According to r2SCAN with HSE06 band edges, $\mathrm{Ti_{Ta}}$ in fergusonite terbium orthotantalate (under the most favorable growth conditions for the defect) (remark: further charges may be stable) has a formation energy in the +1 charge state with the Fermi level at the valence band maximum of 0.88 eV, a formation energy in the 0 charge state with the Fermi level at the valence band maximum of 1.54 eV, a formation energy in the -1 charge state with the Fermi level at the valence band maximum of 2.66 eV and a formation energy in the -2 charge state with the Fermi level at the valence band maximum of 7.86 eV.

According to r2SCAN+U+rVV10 shifted to the HSE06 gap, InSnVCl6 (P312) has a theoretical absorption onset relative to the band gap of 0.05 eV, a threshold energy for direct absorption of 10 per micrometer of 1.74 eV, an α at 589 nm (direct transitions only) of 14 per μm and a η$_{max}$ of an ideal 0.5 μm thick solar cell (direct transitions only) of 25.8 %.

At the r²SCAN level, Ag$_4$Cu$_2$La$_3$ (C2/m) shows a bulk elastic modulus of 64 GPa.

At the SevenNet-l3i5+D3(BJ) (machine-learned potential) level, FeCuC5N6O (I4mm) (+1.2% biaxial strain in the (001) plane) (remark: doubtful: it relaxed to a cell whose proportions differ from the given one's by over 8%) shows an E(ε) − E(0) of -4.617 meV per atom and an average in-plane stress (σ$_{xx}$ + σ$_{yy}$)/2 (tensile > 0) of -0.204 GPa.

At the r²SCAN level, a (01$\bar{1}$1) slab of apatite-type Sr$_{10}$P$_6$O$_{24}$S (O termination above Sr and O, from the bulk band edges) shows a valence band maximum below the vacuum level of 4.61 eV.

According to GGA-PBEsol, Ca2RhPt3 (R-3m) (+2.25% shear strain between [1-100] and [0001]) has a mean density of states in a window of roughly ±0.2 eV centred on E$_F$ of 0.410 states/eV per atom, an E(ε) − E(0) of 1.927 meV per atom and a shear stress component of 1.521 GPa.

At the HSE level, AlCuNi (Imm2) shows a cell volume per atom of 11.9 A^3/atom.

At the r2SCAN+rVV10 level, α-tetraphosphorus tetrasulfide shows a bulk/shear modulus ratio of 1.68, a longitudinal elastic wave velocity (v$_l$) of 3.18 km/s, a transverse sound velocity of 1.83 km/s, an average speed of sound of 2.03 km/s, a T$_D$ of 212 K and a κ$_L$,min of 0.47 W/m·K.

At the r2SCAN+rVV10 level, Sn$_2$Rb$_2$SeS$_2$ (C2/m) shows a ΔH$_f$ of -0.90 eV/atom.

According to r²SCAN, a (100) slab of A15 vanadium-gallium (half a plane of V termination above V$_2$Ga) has a site-projected magnetic moment of the outermost V atoms of 1.96 μB.

At the GGA-PBEsol level, Ti5Co2 (C2/c) (at 10 GPa) (remark: doubtful: the average over energy may be far from the value at the Fermi level itself, and can even change the other way) shows a mean density of states in a window of roughly ±0.4 eV centred on E$_F$ of 1.067 states/eV per atom.

According to r²SCAN, Cu$_2$Pt$_3$Co (Cmmm) has a Co 3d PDOS at E$_F$ (states/eV/Co atom) of 0.61, a Pt 5d PDOS at E$_F$ (states/eV/Pt atom) of 0.33 and a Cu 3d PDOS at E$_F$ (states/eV/Cu atom) of 0.19.

At the PBEsol+DMFT level, a (110) film of SrMnZrN3 (about 9 Å thick (on the ordered crystal's own axes)) shows a long-time d-shell moment in the paramagnet (maximum over sites) of 2.070 μB and a largest instantaneous d-electron local moment of 2.686 μB.

At the r²SCAN level, K3NbO(PO4)2 (P21/c) shows an electron DOS effective mass of 9.7 m₀, a N$_C$ (300 K) of 7.6e+20 cm^-3, an energy separation to the next conduction band of 0.00 eV, a valence-band hole effective mass of 40 m₀, a hole density-of-states effective mass of 18 m₀ and an effective valence band density of states (300 K) of 2e+21 cm^-3.

According to r²SCAN, O-phase AlNbTi$_2$ has a rigidity modulus of 62 GPa and a modulus of elasticity in tension of 162 GPa.

At the r2SCAN+rVV10 level, Pt(001) on rock salt-structured LiF(110) (remark: this method failed a lab check: a work of adhesion's change between two substrates) shows a reversible work per unit area to separate the interface into two free surfaces of 0.630 J/m^2, an adhesion energy W$_{ad}$ (capped at twice the metal's surface energy) of 0.626 J/m^2 and a contact angle θ of 139 °.